crystal & space group & system & theory & remark & result \\
\hline
monoclinic Al7As2Sb5 & Cm & neutral vacant Al site (Va_Al) (site 2 of 7), supercell size: 42 atoms & HISS & doubtful: a hybrid seldom loses a moment, so this one has probably kept a false state from its start & calculated energy gap between occupied and unoccupied states 0.000 eV; net spin magnetisation per cell 0.000 Bohr magnetons; largest on-site spin moment 0.370 Bohr magnetons \\
monoclinic LaZnC & C2/m & - & DFT-PBEsol & - & magnetic moment per atom 0.0 μ_B/atom \\
hexagonal CaPdTe & P6_3/mmc & hole carriers & HSE06 + SOC & - & S (600 K, doping 1e+18 cm⁻³) 126 μV/K; S (600 K, doping 1e+19 cm⁻³) 178 μV/K; S (600 K, doping 1e+20 cm⁻³) 92 μV/K \\
cubic UCo4Sn & F-43m & under uniaxial strain of +1% in the [111] direction & WC & - & density of states within about 0.2 eV of the Fermi energy 1.261 states/eV per atom \\